Q: What does r2SCAN give for Li4ZnAs2 [R3m]?
A: The electronic part of the relative permittivity (εel) is 9.49.